DFT results

r²SCAN+rVV10, for the best-conducting or the mean polarisation predicts that HfBa2KTe5 in Cmcm has a photon energy at which the interband ε2 reaches 1 for the best-conducting or the mean polarization of 0.48 eV and an energy of the first plasmon for the polarisation of highest conductivity or averaged over polarisations of 1.81 eV.
r²SCAN, for the best-conducting or the mean polarisation predicts that Nd3N2S in P-3m1 has a photon energy at which the interband ε2 reaches 1 for the best-conducting or the mean polarization of 0.79 eV and an energy of the first plasmon for the polarisation of highest conductivity or averaged over polarisations of 1.76 eV.